{"formula": "CaSnN₂", "sg": "R3̄m, rhombohedral", "xc": "r2SCAN+rVV10", "cell volume (hexagonal axes, Z = 3) [Å³]": 155.5, "volume per atom [Å³]": 12.96}
{"formula": "hcp gallium", "xc": "PBEsol", "cell volume [Å³]": 35.72, "number of atoms in the cell": 2}